orthorhombic InAlN2 (Pmc21) was studied in r²SCAN, where its isotropic average of the static dielectric tensor equals 10.1, its mean polar phonon frequency equals 85 meV and its average phonon energy equals 53 meV.

Ca2SnO4 (Pbam) was studied in r²SCAN, where its isotropic average of the static dielectric tensor equals 11.6, its mean polar phonon frequency equals 67 meV and its average phonon energy equals 41 meV.